Simulation summary

At the r2SCAN+rVV10 level, orthorhombic BaSeTe (Imm2, no. 44) shows a mean Bader effective charge QB of Ba of 1.45 e, a mean Bader effective charge QB of Te of -0.43 e and a mean Bader effective charge QB of Se of -1.02 e.
At the r²SCAN level, NaBa3BiO6 (R-3c) shows a mh* (ab plane) of 3.8 m₀ and an effective mass of holes in the c direction of 2.2 m₀.
At the r2SCAN+rVV10 level, a Nb₃B₄(001)/ZnSe(110) junction shows a closest atomic contact across the interface of 2.63 Å and a potential step due to the interface dipole of -0.32 eV.
According to r²SCAN, hexagonal Ca₃Sn (P6₃/mmc, no. 194) has an interband ε2 averaged over 800–2500 nm of 12.